Simulation summary

tetragonal BiLi3O4 (P42/mnm, no. 136) / r2SCAN / ρ: 6.08 g cm⁻³ / energy relative to the most stable decomposition products: -38 meV per atom / cohesive energy: 3.97 eV atom⁻¹
CaO, at 5 GPa / PBE0 / computed band gap: 6.45 eV [expt.: CaO (rock-salt, Fm-3m) at ambient pressure: band gap = 7.09 eV]